Computed values

PBEsol gives MnNiSe2O8 (P-3m1) (remark: not the ground state) a magnetic moment per atom of 0.58 Bohr magnetons per atom.

r2SCAN predicts that Ti6C3O2 (C2/m) has a 46 component of the elastic stiffness tensor in Voigt notation of -2.8 GPa.

r2SCAN+U predicts that Li3MnSbO6 (C2) has a Sb NQCC (absolute value) of 87.8 MHz and a highest zero-field quadrupole resonance frequency of the Sb nuclei of 24.4 MHz.

r2SCANh predicts that monoclinic BaBiO3 (C2/m) has a calculated bandgap energy of 0.88 eV.

r2SCAN + SOC gives chalcopyrite CuGaS2 a S_undoped(900 K) with DOS scattering of -687 μV K⁻¹.

HSE06 gives MgCd3S2Se2 (R-3m) (remark: doubtful: it includes the strain energy of another functional's geometry) a ΔHf of -0.84 eV/atom.

r2SCAN+U+rVV10 predicts that Na5CrBr8 (Cmmm) has an electric field gradient Vzz at Cr of 1.09 ×10²¹ V/m², a quadrupole asymmetry parameter for chromium of 0.06, a Cr NQCC (absolute value) of 3.95 MHz and a highest zero-field quadrupole resonance frequency of the Cr nuclei of 1.97 MHz.

HSE06 gives ScV2O6 (Cm) a calculated smallest direct gap of 2.39 eV.